Simulation summary

Within vdW-DF-cx, Zn5S4Se (R3m) is found to have a volume of the conventional unit cell (hexagonal axes) of 602.1 Å³, a number of formula units Z of 3 and a volume per atom of 20.07 Å³.

Within PBEsol, GaAu2LuS4 (I-4) is found to have a volume of the conventional unit cell of 358.2 Å³, a number of atoms in the cell of 16 and a volume per atom of 22.39 Å³.

Within HSE06, In3Pt4Sc (C2/m) is found to have a volume of the conventional unit cell of 286.9 Å³ and a number of formula units Z of 2.

Within PET-OMat-S (machine-learned potential), Pt3IrW4 (Fmm2) is found to have a volume of the conventional unit cell of 494.3 Å³ and a number of formula units Z of 4.

Within PBEsol, full-Heusler Fe2CrSi is found to have a volume of the conventional unit cell (Z = 4) of 168.8 Å³ and a volume per atom of 10.55 Å³.

magnesium metasilicate (Cm) was studied in MACE-MPA-0 (machine-learned potential), where its volume of the conventional unit cell (20 atoms) equals 218.4 Å³.

NbTlBa2O6 (Fm-3m) was studied in SCAN, where its volume of the conventional unit cell (40 atoms) equals 597.2 Å³.

TaMn (Pmmn) was studied in PBE (remark: not the ground state), where its volume of the conventional unit cell (4 atoms) equals 62.99 Å³.

Bi2Tc10Ti12Ba (P4/mmm) was studied in r2SCAN, where its volume of the conventional unit cell equals 442.5 Å³, its number of formula units Z equals 1 and its volume per atom equals 17.70 Å³.

Within MACE-MPA-0 (machine-learned potential), ordered Cd0.4Mg0.6S0.6Se0.4 (R3m) is found to have a volume of the conventional unit cell (hexagonal axes, 30 atoms) of 780.9 Å³.

Within PET-OMAD-S (machine-learned potential), SrPbHf2O6 (Imm2) is found to have a volume of the conventional unit cell (Z = 2) of 271.3 Å³ and a volume per atom of 13.56 Å³.

Within r2SCAN, Os3Sc3Ge2B (P-6) is found to have a volume of the conventional unit cell (Z = 1) of 135.9 Å³.

Within SOGGA11, MgSr4S5 (I4/mmm) is found to have a volume of the conventional unit cell of 529.2 Å³, a number of formula units Z of 2 and a volume per atom of 26.46 Å³.

Ti5Al11 (I-4m2) was studied in r2SCAN, where its volume of the conventional unit cell equals 500.8 Å³ and its number of formula units Z equals 2.

Within PBE, HfSi2 (Fddd) is found to have a volume of the conventional unit cell (24 atoms) of 389.5 Å³.

vanadium dioxide(B) (C2/m) was studied in PBE, where its volume of the conventional unit cell equals 274.2 Å³ and its number of formula units Z equals 8.

Within r2SCAN, CaSi2CN2 (Cc) is found to have a volume of the conventional unit cell (Z = 4) of 277.2 Å³.

Nb6TaTi (Amm2) was studied in HSE06, where its volume of the conventional unit cell equals 284.1 Å³ and its number of atoms in the cell equals 16.

Within r2SCAN, Y2CoIr3Ga4 (P-4m2) is found to have a volume of the conventional unit cell of 175.2 Å³, a number of formula units Z of 1 and a volume per atom of 17.52 Å³.

MgFe2O3 (I4/mmm) was studied in PBEsol, where its volume of the conventional unit cell (Z = 2) equals 113.9 Å³.

Within SevenNet-l3i5 (machine-learned potential), bismuth (P63/mmc) is found to have a volume of the conventional unit cell (2 atoms) of 62.97 Å³.

Within HSE06, Sr3Hf2TiPt6 (Cmmm) is found to have a volume of the conventional unit cell of 503.6 Å³ and a number of atoms in the cell of 24.

Within PBE, Al3Zn2Ni5 (P4/mmm) is found to have a volume of the conventional unit cell of 121.3 Å³, a number of formula units Z of 1 and a volume per atom of 12.13 Å³.

Within MACE-MPA-0 (machine-learned potential), InCuCo (I4mm) is found to have a volume of the conventional unit cell of 85.95 Å³ and a number of formula units Z of 2.

ZrTaV4 (Cm) was studied in r2SCAN, where its volume of the conventional unit cell (48 atoms) equals 752.7 Å³.

Within EAM (force field), Ni5Pt2Pd (Cmmm) is found to have a volume of the conventional unit cell (Z = 2) of 193.9 Å³ and a volume per atom of 12.12 Å³.

ordered Hf0.5Zr0.5TaSe4 (C2/m) was studied in r2SCAN+D3(BJ), where its volume of the conventional unit cell equals 564.3 Å³ and its number of atoms in the cell equals 24.

Within PBEsol, ordered Cd0.5Hg0.5S0.875Se0.125 (P3m1) is found to have a volume of the conventional unit cell (16 atoms) of 407.2 Å³ and a volume per atom of 25.45 Å³.

Within PET-OMat-S (machine-learned potential), Pt2CoRu5Al8 (I4/mmm) is found to have a volume of the conventional unit cell of 434.2 Å³ and a number of atoms in the cell of 32.

Within r2SCAN, AgNiBa6 (P-31c) is found to have a volume of the conventional unit cell of 832.2 Å³ and a number of atoms in the cell of 16.

Within r2SCAN, RhLaSi3 (I4mm) is found to have a volume of the conventional unit cell of 180.1 Å³ and a number of atoms in the cell of 10.

beta-copper iodide (P-3m1) was studied in r2SCAN+rVV10, where its volume of the conventional unit cell equals 104.7 Å³ and its number of formula units Z equals 2.